Computed values

Within HSE, Ag₃F₆Pd in P2₁/c is found to have a computed Eg^dir of 1.83 eV.

Within r²SCAN shifted to the HSE06 gap, elpasolite F₆InK₂Na is found to have an E_onset (direct absorption, α = 10/μm) of 8.38 eV, a coefficient of direct absorption for 589 nm light of 0.00 per μm and a maximum theoretical PV efficiency for a 0.5-micrometer-thick absorber (direct absorption only) of 0.0 %.

As₄Cu₃MnSr₂ in P-4m2 was studied in HSE, where its computed bandgap energy equals 0.00 eV.

B2 MgAu in Pm-3m was studied in PBEsol + SOC, where its plasma frequency equals 8.6 eV, its square root of the mean-square Fermi velocity equals 1.31 ×10⁶ m/s, its N(EF) for both spins equals 0.28 per eV per atom, its electron–phonon coupling constant λ equals 0.43, its transport electron-phonon coupling constant equals 0.48 and its median phonon energy weighted by α_tr²F(ω)/ω equals 6.2 meV.

Within rVV10, a sheet of AgSb2Te4 in R-3m (2 layers) is found to have an energy of cleavage of 0.51 J m⁻².

Within r²SCAN, Ni₉SiV₂ in P4/mmm is found to have a relative change in magnetic moment per unit volumetric strain, (dM/M)/(dV/V) of 2.80 and a modulus of hydrostatic compression of 232 GPa.

Within r²SCAN+U and HSE06, lithium cobalt fluorosulfate in P-1 is found to have a high-frequency dielectric constant of 2.55, an ε_ion of 4.00, a refr. index of 1.60, an optical birefringence of 0.039, a reflectivity below the band gap of 0.053 and an optical polarizability of 7.20 Å³ per formula unit.

Fm-3m ZrN(100) on Fm-3m SrO(100) was studied in r²SCAN+rVV10 with HSE06 band edges (remark: this method failed a lab check: a barrier's change between two metals on one substrate), where its ΦBn equals 0.593 eV and its ΦBp equals 4.18 eV.

Al₃CoRu₂ in I4/mmm was studied in mBEEF, where its density of states within about 0.4 eV of the Fermi energy equals 0.561 states/eV per atom.

Within r²SCAN+rVV10 with HSE06 band edges, a film of cubic Na₂Se (111) on tetragonal SrO₂ (001) is found to have a hole barrier from the film into the substrate of 1.16 eV and an electron barrier from the substrate into the film of -0.601 eV.

8H perovskite Ba₄NaO₁₂Ru₃ (temperature: 300 K) was studied in r²SCAN, where its lattice thermal conductivity equals 1.9 W/(m K), its kL (no isotope scattering) equals 1.9 W/(m K), its lattice thermal conductivity at a grain size of 100 nm equals 1.5 W/(m K), its lattice component of thermal diffusivity equals 0.80 mm²/s, its constant-volume heat capacity equals 2.39 MJ/(m³ K) and its heat-capacity-weighted anharmonic phonon linewidth as a percentage of frequency equals 2.4.

Cd2SnGeP4 in I-4 was studied in G0W0@r²SCAN (with r²SCAN's spin-orbit coupling added), where its computed G0W0+SOC direct band gap equals 1.36 eV and its computed offset of the smallest direct gap above the band gap in G0W0 with SOC equals 0.00 eV.

Al₃GeMn in Pmm2 (NSP calculation) was studied in r²SCAN, where its V/N equals 15.3 Å³/atom.

BLaS₃(100) surface in P2₁/m (10.0 Å slab) was studied in DFT-LDA, where its valence band maximum below the vacuum level equals 5.87 eV.

Within r²SCAN, Ca3Ag3Sn in C2/m is found to have a V/N of 26.5 Å³/atom.

gallium antimonate in I4₁md was studied in r²SCAN, where its high-frequency dielectric constant equals 4.08, its ε_ion equals 7.82, its refr. index equals 2.02, its optical birefringence equals 0.074, its reflectivity below the band gap equals 0.114 and its optical polarizability equals 7.80 Å³ per formula unit.

Within r²SCAN, Cu₂Sn₂Y in C2/m is found to have a N(EF) including spin-orbit coupling of 0.23 per eV per atom.

Within HSE, CaIrO₆Sr in P-31c is found to have a computed Eg (one spin channel) of 1.56 eV.

BeSeTe₃Zn₃ in Cm was studied in GGA-PBEsol, where its conduction-band effective mass equals 0.15 m₀.

Within r²SCAN, BaGePoO6 in P-6c2 is found to have a density-of-states mass of conduction electrons of 0.62 m₀, a Nc at room temperature of 1.2e+19 cm^-3, a CB1–CB2 separation of 0.27 eV, a mh* of 2.4 m₀, a hole density-of-states effective mass of 3.9 m₀ and a valence-band effective DOS at room temperature of 1.9e+20 cm^-3.

Within PBE+U, Na3Li5MnO6 in Cmc21 is found to have an E_form of -1.86 eV/atom.

Au2AgIn in I-4m2 was studied in r²SCAN, where its average Bader volume per Au atom equals 20.3 Å3, its average Bader volume per Ag atom equals 16.6 Å3 and its average Bader volume per In atom equals 16.2 Å3.

F at an interstitial site in ceria (cerium(IV) oxide) in Fm-3m was studied in the study of a defect in HSE06 (with r²SCAN's lattice and size correction), where its donor level below the CBM (HSE06) equals 1.89 eV, its HSE06 acceptor ionisation energy of the defect, measured from the top of the valence band equals 1.62 eV and its HSE06 depth of the defect's deepest level from the nearer band edge equals 1.62 eV.

Within r²SCAN+rVV10, C₂OY₆ in C2/m is found to have a bulk resistivity times mean free path along the axis where the product is largest of 76.9 ×10⁻¹⁶ Ω m².